Crystal	Functional	Remark	Result
monolayer SnSe2 on Pb(111)	r2SCAN+rVV10	-	unrelaxed W_sep 0.629 J m⁻²; vertical distance between the monolayer and the surface 2.893 Å; WF of the contact 3.934 eV
single-layer WSi2N4 contacted by Y(0001)	r2SCAN+rVV10	the sheet didn't stay whole	unrelaxed W_sep 2.17 J m⁻²; vertical distance between the monolayer and the surface 2.62 Å; WF of the contact 3.17 eV; shift of the vacuum level caused by the 2D overlayer 0.810 eV
single-layer BiOI contacted by Au(110)	r2SCAN+rVV10	-	unrelaxed W_sep 0.515 J m⁻²; vertical distance between the monolayer and the surface 2.78 Å; WF of the contact 5.05 eV; shift of the vacuum level caused by the 2D overlayer -0.659 eV
single-layer MoTe2 contacted by Cu(100)	r2SCAN+rVV10	-	unrelaxed W_sep 1.002 J m⁻²; vertical distance between the monolayer and the surface 2.507 Å; WF of the contact 4.661 eV
single-layer phosphorene contacted by Os(10-10)	r2SCAN+rVV10	the sheet didn't stay whole	unrelaxed W_sep 5.127 J m⁻²; vertical distance between the monolayer and the surface 1.766 Å; WF of the contact 5.207 eV; shift of the vacuum level caused by the 2D overlayer -0.461 eV
monolayer MoS2 on PdBi2	r2SCAN+rVV10	-	unrelaxed W_sep 0.375 J m⁻²; vertical distance between the monolayer and the surface 3.39 Å; WF of the contact 3.81 eV; shift of the vacuum level caused by the 2D overlayer 0.672 eV
single-layer ZrNCl contacted by AuAl2(111)	r2SCAN+rVV10	-	unrelaxed W_sep 0.351 J m⁻²; vertical distance between the monolayer and the surface 2.88 Å; WF of the contact 4.35 eV; shift of the vacuum level caused by the 2D overlayer 0.353 eV
single-layer SnSe2 contacted by W(100)	r2SCAN+rVV10	the sheet didn't stay whole	unrelaxed W_sep 6.019 J m⁻²; vertical distance between the monolayer and the surface 1.72 Å; WF of the contact 4.196 eV; shift of the vacuum level caused by the 2D overlayer 1.130 eV
single-layer SnS contacted by PtTe	r2SCAN+rVV10	-	unrelaxed W_sep 0.384 J m⁻²; vertical distance between the monolayer and the surface 3.222 Å; WF of the contact 4.771 eV; shift of the vacuum level caused by the 2D overlayer -0.248 eV
monolayer GaSe on VS2	r2SCAN+rVV10	-	unrelaxed W_sep 0.261 J m⁻²; vertical distance between the monolayer and the surface 3.38 Å; WF of the contact 5.68 eV; shift of the vacuum level caused by the 2D overlayer -0.335 eV
single-layer BiOI contacted by TaSe2	r2SCAN+rVV10	-	unrelaxed W_sep 0.238 J m⁻²; vertical distance between the monolayer and the surface 3.565 Å; WF of the contact 5.604 eV
single-layer α-In2Se3 (octahedral In down) contacted by In(101)	r2SCAN+rVV10	-	unrelaxed W_sep 0.532 J m⁻²; vertical distance between the monolayer and the surface 2.941 Å; WF of the contact 3.976 eV
single-layer phosphorene contacted by Tl(0001)	r2SCAN+rVV10	-	unrelaxed W_sep 0.539 J m⁻²; vertical distance between the monolayer and the surface 3.11 Å; WF of the contact 3.63 eV; shift of the vacuum level caused by the 2D overlayer 0.714 eV
single-layer Bi2Te3 contacted by Bi(0001)	r2SCAN+rVV10	-	unrelaxed W_sep 0.433 J m⁻²; vertical distance between the monolayer and the surface 2.63 Å; WF of the contact 3.94 eV; shift of the vacuum level caused by the 2D overlayer 0.326 eV
single-layer HfS2 contacted by TaC(100)	r2SCAN+rVV10	-	unrelaxed W_sep 1.07 J m⁻²; vertical distance between the monolayer and the surface 2.71 Å; WF of the contact 3.68 eV; shift of the vacuum level caused by the 2D overlayer 1.34 eV
single-layer GaS contacted by IrO2(110)	r2SCAN+rVV10	-	unrelaxed W_sep 0.403 J m⁻²; vertical distance between the monolayer and the surface 2.29 Å; WF of the contact 5.98 eV; shift of the vacuum level caused by the 2D overlayer -0.351 eV